Computed values

Sc4PtAg3 (P4/mmm); HSE06; volume of the unit cell (Z = 1): 156.6 Å³; volume per atom: 19.57 Å³
Zn3In2N4 (I-4); r2SCAN; unit-cell volume (Z = 2): 257.6 Å³; volume per atom: 14.31 Å³
Pb2GaNbO6 (P4/mmm); MACE-MPA-0 (machine-learned potential); unit cell volume: 132.1 Å³; number of formula units Z: 1
Ti4Al2CN (P-3m1); r2SCAN; conventional cell volume (Z = 1): 107.7 Å³; volume per atom: 13.46 Å³
CrVO4-type FeVO4; PBE+U; conventional cell volume: 300.0 Å³; number of atoms in the cell: 24; volume per atom: 12.50 Å³
A15 Nb3Te; r2SCAN+rVV10; conventional cell volume (8 atoms): 145.1 Å³; volume per atom: 18.14 Å³
CdHgS2 (P-4m2); Stillinger-Weber (force field); unit cell volume: 99.93 Å³; number of formula units Z: 1
CaPtAu2 (P4/mmm); PBEsol; volume of the conventional unit cell: 70.78 Å³; number of formula units Z: 1